Computed values

crystal	space group	method	width of the energy range where the principal components of Re ε differ in sign [eV]	average imaginary part of the interband relative permittivity (800–2500 nm)
La2LuSe3	P-3m1	r²SCAN+rVV10	0.00	7.4
LaZr2	Cmcm	r2SCAN meta-GGA	0.00	64
LaPd8Au4	I4/mmm, No. 139	r2SCAN meta-GGA	0.00	37
Nb14RhPt	Cmmm, No. 65	r2SCAN meta-GGA	0.00	69
RhPtIn	P63/mmc, No. 194	r2SCAN meta-GGA	0.00	33
CaEuPb2	P4/mmm, No. 123	r2SCAN meta-GGA	0.00	35
Sr2RuRhSi2	P-4m2	r2SCAN meta-GGA	0.00	18